Calculated properties

CuAl2-type Ta2Ni by EAM (force field) → unit cell volume 185.2 Å³, number of formula units Z 4, volume per atom 15.44 Å³
Ge3SSeTe [Cm, no. 8] by GGA-PBEsol → unit cell volume (12 atoms) 268.1 Å³, volume per atom 22.34 Å³
Mg2ScAg [F-43m, no. 216] by MACE-MPA-0 (machine-learned potential) → unit cell volume (Z = 4) 331.8 Å³
WMoTe4 [R3m, no. 160] by rVV10 → unit cell volume (hexagonal axes) 480.7 Å³, number of formula units Z 3, volume per atom 26.70 Å³
Li2Pt6Ru3IrO12 [P312, no. 149] by r²SCAN → unit cell volume 265.9 Å³, number of atoms in the cell 24
InCuGa2O4 [P-6m2, no. 187] by PBE+U → unit cell volume (Z = 1) 98.47 Å³
La2GeSi [Pmc21, no. 26] by HSE → unit cell volume (8 atoms) 209.9 Å³, volume per atom 26.24 Å³
CaZrO3 [Pnma] by MACE-MPA-0 (machine-learned potential) → unit cell volume (20 atoms) 267.2 Å³, volume per atom 13.36 Å³
RaGaAs [P3m1, no. 156] by GGA-PBEsol → unit cell volume (3 atoms) 88.05 Å³, volume per atom 29.35 Å³
Mn2Pt2PdNi [P4mm, no. 99] by SCAN+rVV10 (remark: doubtful) → unit cell volume 83.87 Å³, number of formula units Z 1
NbSbBr [P3m1, no. 156] by PBE+D3(BJ) → unit cell volume 69.09 Å³, number of atoms in the cell 3
Co4Al2Si3Ge [Cm, no. 8] by r²SCAN → unit cell volume (20 atoms) 246.0 Å³